DFT results

## G-phase Ni$_{16}$Ti$_6$Ge$_7$
DFT-PBE results
volume of the unit cell: 1476 Å³
number of formula units Z: 4
volume per atom: 12.72 Å³

## Fe$_7$Re$_2$Mo$_4$ [R-3m, No. 166]
DFT-PBE results
volume of the unit cell (hexagonal axes): 496.9 Å³
number of atoms in the cell: 39